First-principles data

BAl2PAs2 in P3m1 / PET-OMat-S (machine-learned potential) / enthalpy of formation: -0.21 eV atom⁻¹
alpha-sodium aluminum dioxide / r2SCANh / enthalpy of formation: -2.81 eV atom⁻¹ [observed: NaAlO2 (Pna21): formation enthalpy -1137.3 kJ/mol (298 K)]
Ta4W4Mo in P-3m1 / DFT-r2SCAN / enthalpy of formation: -0.14 eV atom⁻¹
In3AlAs2Te3 in Cm / DFT-HSE06 / enthalpy of formation: -0.43 eV atom⁻¹
BaMnON in P31 / r2SCAN+rVV10 / enthalpy of formation: -1.58 eV atom⁻¹
YbBi2 in Cmcm / r2SCAN+rVV10 / enthalpy of formation: -0.65 eV atom⁻¹
MgPdSn in Pnma / DFT-r2SCAN / enthalpy of formation: -0.52 eV atom⁻¹
Ni2SeBr2 in P63/mmc / r2SCAN+rVV10 / enthalpy of formation: -0.56 eV atom⁻¹
Rb2CrSnCl6 in I4/m / r2SCAN+U+rVV10 / enthalpy of formation: -1.66 eV atom⁻¹
HfZr2CN2 in P3m1 / DFT-r2SCAN / enthalpy of formation: -1.69 eV atom⁻¹
Mo6AlGe in Pm-3 / DFT-PBE / enthalpy of formation: -0.20 eV atom⁻¹
dilithium manganese silicate (Li2MnSiO4) in P1 / r2SCAN+U / enthalpy of formation: -2.61 eV atom⁻¹
Al3PSb2 in I-4m2 / DFT-PBE / enthalpy of formation: -0.27 eV atom⁻¹
Lu2FeIr3 in P63/mmc / DFT-r2SCAN / enthalpy of formation: -0.80 eV atom⁻¹
AgBr3 in R-3m / vdW-DF3-opt2 / enthalpy of formation: -0.13 eV atom⁻¹
ordered GaSb0.25As0.5P0.25 in I-42m / DFT-HSE06 / enthalpy of formation: -0.39 eV atom⁻¹
NaPtSb in P4/nmm, no spin / DFT-r2SCAN / enthalpy of formation: -0.47 eV atom⁻¹
TlCuSe in P4/nmm / DFT-HSE06 / enthalpy of formation: -0.35 eV atom⁻¹ [observed: formation enthalpy -81.37 kJ/mol (298 K, EMF)]
ordered Ga0.5Al0.5As in C222 / DFT-PBE / enthalpy of formation: -0.42 eV atom⁻¹
ScRe2 in P63/mmc / DFT-r2SCAN / enthalpy of formation: -0.38 eV atom⁻¹
LiMgH3 in R3c / DFT-r2SCAN / enthalpy of formation: -0.34 eV atom⁻¹
GdCl2 in R3m / HSE06+D3 / enthalpy of formation: -2.32 eV atom⁻¹
Rb2Sb3 in Fmmm / r2SCAN+rVV10 / enthalpy of formation: -0.46 eV atom⁻¹
NbZrN2 in P-6m2 / DFT-PBEsol / enthalpy of formation: -1.58 eV atom⁻¹